Q: What does r²SCAN give for ZnAg4Ca [No. 51]?
A: The unscreened intraband plasma energy is 5.26 eV, the smallest principal Drude plasma energy ħω_p is 4.10 eV, the lowest-energy plasmon is 7.96 eV, the negative of the ratio of the real to the imaginary part of the permittivity at 633 nm is 2.0, the absorptance averaged over the solar spectrum in the opaque limit is 19 % and the visible light transmittance of a 10 nm film is 39 %.

Task: estimate the r²SCAN result for Ga2Rh [No. 63].
Answer: unscreened intraband plasma energy 4.20 eV, smallest principal Drude plasma energy ħω_p 2.80 eV, lowest-energy plasmon 16.67 eV, absorptance averaged over the solar spectrum in the opaque limit 47 %, visible light transmittance of a 10 nm film 27 % and width of the photon-energy range with hyperbolic dispersion 0.00 eV

Q: What does r²SCAN give for Ga2InZnBa [No. 44]?
A: The unscreened intraband plasma energy is 5.14 eV, the smallest principal Drude plasma energy ħω_p is 4.10 eV, the lowest-energy plasmon is 11.28 eV, the negative of the ratio of the real to the imaginary part of the permittivity at 633 nm is 0.14, the absorptance averaged over the solar spectrum in the opaque limit is 39 % and the visible light transmittance of a 10 nm film is 21 %.

Q: What does r²SCAN give for Al8Ag2Cu3 [No. 65]?
A: The unscreened intraband plasma energy is 6.56 eV, the smallest principal Drude plasma energy ħω_p is 5.91 eV, the lowest-energy plasmon is 15.19 eV, the absorptance averaged over the solar spectrum in the opaque limit is 35 %, the visible light transmittance of a 10 nm film is 13 % and the width of the photon-energy range with hyperbolic dispersion is 0.00 eV.

Q: What does r²SCAN give for Pd5Zn2Al [I4/mmm]?
A: The unscreened intraband plasma energy is 5.19 eV, the smallest principal Drude plasma energy ħω_p is 4.86 eV, the negative of the ratio of the real to the imaginary part of the permittivity at 633 nm is 0.39, the absorptance averaged over the solar spectrum in the opaque limit is 36 %, the visible light transmittance of a 10 nm film is 24 % and the width of the photon-energy range with hyperbolic dispersion is 0.00 eV.

Q: What does r²SCAN give for MoTiC2 [No. 166]?
A: The unscreened intraband plasma energy is 5.09 eV, the smallest principal Drude plasma energy ħω_p is 4.26 eV, the lowest-energy plasmon is 13.33 eV, the absorptance averaged over the solar spectrum in the opaque limit is 43 %, the visible light transmittance of a 10 nm film is 32 % and the width of the photon-energy range with hyperbolic dispersion is 0.00 eV.

Q: What does r²SCAN give for VCoGa2 [P4/mmm]?
A: The unscreened intraband plasma energy is 3.51 eV, the lowest-energy plasmon is 18.23 eV, the negative of the ratio of the real to the imaginary part of the permittivity at 633 nm is 0.02, the absorptance averaged over the solar spectrum in the opaque limit is 44 %, the visible light transmittance of a 10 nm film is 28 % and the average interband ε₂ between 800 and 2500 nm is 41.

Q: What does r²SCAN+rVV10 give for La4PTe2Se [No. 10]?
A: The unscreened intraband plasma energy is 2.88 eV, the smallest principal Drude plasma energy ħω_p is 2.35 eV, the lowest-energy plasmon is 13.75 eV, the absorptance averaged over the solar spectrum in the opaque limit is 58 %, the visible light transmittance of a 10 nm film is 73 % and the width of the photon-energy range with hyperbolic dispersion is 0.12 eV.

Q: What does r²SCAN give for Pd2LaP [No. 63]?
A: The unscreened intraband plasma energy is 3.38 eV, the smallest principal Drude plasma energy ħω_p is 3.03 eV, the lowest-energy plasmon is 12.90 eV, the absorptance averaged over the solar spectrum in the opaque limit is 50 %, the visible light transmittance of a 10 nm film is 38 % and the width of the photon-energy range with hyperbolic dispersion is 0.00 eV.

Q: What does r²SCAN give for SnGa3Ag4Ba2 [No. 115]?
A: The unscreened intraband plasma energy is 4.05 eV, the smallest principal Drude plasma energy ħω_p is 1.90 eV, the lowest-energy plasmon is 10.49 eV, the negative of the ratio of the real to the imaginary part of the permittivity at 633 nm is 0.67, the absorptance averaged over the solar spectrum in the opaque limit is 34 % and the visible light transmittance of a 10 nm film is 31 %.

Q: What does r²SCAN give for Zn2Nb [No. 194]?
A: The unscreened intraband plasma energy is 2.44 eV, the smallest principal Drude plasma energy ħω_p is 2.31 eV, the lowest-energy plasmon is 16.74 eV, the negative of the ratio of the real to the imaginary part of the permittivity at 633 nm is 0.17, the absorptance averaged over the solar spectrum in the opaque limit is 41 % and the visible light transmittance of a 10 nm film is 24 %.

Q: What does r²SCAN give for ZnAuHf [No. 187]?
A: The unscreened intraband plasma energy is 5.62 eV, the smallest principal Drude plasma energy ħω_p is 4.23 eV, the lowest-energy plasmon is 13.72 eV, the negative of the ratio of the real to the imaginary part of the permittivity at 633 nm is 0.15, the absorptance averaged over the solar spectrum in the opaque limit is 41 % and the visible light transmittance of a 10 nm film is 28 %.